Calculated properties

With r2SCAN, we obtain for PaMgSbO6 in #163 a calculated Eg (direct) of 3.35 eV and a calculated band gap in the presence of spin-orbit coupling of 3.11 eV.

With r2SCAN, we obtain for Mn3Pt5 in Cmmm a plasma frequency ωp of 4.46 eV, a square root of the mean-square Fermi velocity of 5.12 ×10⁵ m/s, a resistivity–mean free path product (ρλ) of 14.2 ×10⁻¹⁶ Ω m², a ħω_p,min of 4.12 eV, a maximum plasma frequency of 4.76 eV and an electrical resistivity times electron mean free path (ρ·λ) for transport along the best axis of 12.4 ×10⁻¹⁶ Ω m².